Formula	Space group	Theory	Result
La2BaSe4	I-42d	r2SCAN+rVV10	conventional cell volume 792.7 Å³; number of atoms in the cell 28; volume per atom 28.31 Å³
ZrHf2CN2	C2	GGA-PBE	volume of the unit cell 291.1 Å³; number of formula units Z 4